orthorhombic O2PbSr (Pmc21) was studied in DFT-r2SCAN, where its electron effective mass equals 0.36 mₑ. monoclinic N2O11Sr2Ti6 (Cm) was studied in DFT-r2SCAN, where its electron effective mass equals 3.90 mₑ. monoclinic KLaP2Se6 (P21/c) was studied in r²SCAN+rVV10, where its electron effective mass equals 2.10 mₑ. Within r²SCAN+rVV10, monoclinic S4SnSr2 (P21/m) is found to have an electron effective mass of 0.55 mₑ. tetragonal O6UV2 (P42/mnm) was studied in r²SCAN+U, where its electron effective mass equals 37.00 mₑ. Within r²SCAN+rVV10, tetragonal Ac2FNTe (I-4m2) is found to have an electron effective mass of 0.49 mₑ. monoclinic titanic chloride (P21/c) was studied in r²SCAN+rVV10, where its electron effective mass equals 17.00 mₑ. monoclinic Cd2Ge2PSb3 (C2) (on the lattice of Zn2Ge2Sb3P) was studied in DFT-PBEsol (remark: doubtful: the gap is so narrow that the bands may be inverted), where its electron effective mass equals 0.04 mₑ. T′-La2O4Pd was studied in HSE06 with spin–orbit coupling, where its electron effective mass equals 0.25 mₑ. rhombohedral BiInSe3 (R3m) was studied in r²SCAN+rVV10, where its electron effective mass equals 0.30 mₑ. tetragonal RbTbTe4 (P4/nbm) was studied in r²SCAN+rVV10, where its electron effective mass equals 0.59 mₑ. Within TASK, orthorhombic HfNO2Y (I212121) is found to have an electron effective mass of 0.60 mₑ. Within DFT-r2SCAN, Ag2Al2S3Te (C2) (-0.8% uniaxial strain along [001]) is found to have an electron effective mass of 0.23 mₑ. Within DFT-r2SCAN, triclinic ClLuMoO4 (P-1) is found to have an electron effective mass of 2.00 mₑ. Within DFT-r2SCAN, monoclinic I3Lu3Na2O12Te4 (P2/c) is found to have an electron effective mass of 1.50 mₑ. Ga2Al2P3Sb (Cm) was studied in DFT-r2SCAN (remark: doubtful), where its electron effective mass equals 0.32 mₑ.